First-principles data

formula; symmetry; case; functional; result
Sc₈Te; I4/mmm, no. 139; -; PBEsol, harmonic; "PBEsol first phonon gap edge ratio (upper/lower, 1 if gapless) 1; zero-point vibrational energy calculated with PBEsol 27.9 meV per atom; S_vib (298 K, PBEsol) 315.0 J/(mol K)"
Hg4TeSe2S; I-42m; -; PBEsol, harmonic; "PBEsol first phonon gap edge ratio (upper/lower, 1 if gapless) 1.21; zero-point vibrational energy calculated with PBEsol 20.0 meV per atom; S_vib (298 K, PBEsol) 396.8 J/(mol K)"
PbLi₂GeS₄; I-42m, no. 121; -; PBEsol, harmonic; "PBEsol first phonon gap edge ratio (upper/lower, 1 if gapless) 1.35; zero-point vibrational energy calculated with PBEsol 40.4 meV per atom; S_vib (298 K, PBEsol) 248.8 J/(mol K)"
NaAu2Ga; Pnma; element: Na; PBEsol, harmonic; "PBEsol first phonon gap edge ratio (upper/lower, 1 if gapless) 1; zero-point vibrational energy calculated with PBEsol 21.5 meV per atom; S_vib (298 K, PBEsol) 178.4 J/(mol K); phonon band centre of the Na sublattice (DFT-PBEsol) 159 cm^-1; mean force constant of Na (PBEsol) 36 N/m"
Pt₈PdTc₂; C2/m, no. 12; element: Pt; PBEsol, harmonic; "PBEsol first phonon gap edge ratio (upper/lower, 1 if gapless) 1; zero-point vibrational energy calculated with PBEsol 26.6 meV per atom; S_vib (298 K, PBEsol) 397 J/(mol K); phonon band centre of the Pt sublattice (DFT-PBEsol) 131 cm^-1; mean force constant of Pt (PBEsol) 214 N/m; single-axis r.m.s. vibration amplitude of platinum at 0 K calculated with the PBEsol functional 0.02729 Å"
Zr₅HfN₄; C2/m, no. 12; -; PBEsol, harmonic; "PBEsol first phonon gap edge ratio (upper/lower, 1 if gapless) 1.72; zero-point vibrational energy calculated with PBEsol 56.5 meV per atom; S_vib (298 K, PBEsol) 221 J/(mol K)"
antimony(III) phosphate (SbPO₄); P2₁/m, no. 11; -; PBEsol, harmonic; "PBEsol first phonon gap edge ratio (upper/lower, 1 if gapless) 1.03; zero-point vibrational energy calculated with PBEsol 81.6 meV per atom; S_vib (298 K, PBEsol) 121.2 J/(mol K)"
CsCl-type BeCo; -; -; PBEsol, harmonic; "PBEsol first phonon gap edge ratio (upper/lower, 1 if gapless) 1.76; zero-point vibrational energy calculated with PBEsol 66.7 meV per atom; S_vib (298 K, PBEsol) 36.0 J/(mol K); volumetric heat capacity at 298 K (PBEsol, harmonic approximation) 3.752 MJ/(m³·K)"
Zn₂Fe; Cmcm, no. 63; -; PBEsol, harmonic; "PBEsol first phonon gap edge ratio (upper/lower, 1 if gapless) 1; zero-point vibrational energy calculated with PBEsol 31.6 meV per atom; S_vib (298 K, PBEsol) 96.6 J/(mol K)"
orthorhombic lanthanum indate (LaInO3); -; element: O; PBEsol, harmonic; "PBEsol first phonon gap edge ratio (upper/lower, 1 if gapless) 1.02; zero-point vibrational energy calculated with PBEsol 51.4 meV per atom; S_vib (298 K, PBEsol) 123.5 J/(mol K); phonon band centre of the O sublattice (DFT-PBEsol) 360 cm^-1; mean force constant of O (PBEsol) 140 N/m; single-axis r.m.s. vibration amplitude of oxygen at 0 K calculated with the PBEsol functional 0.0608 Å"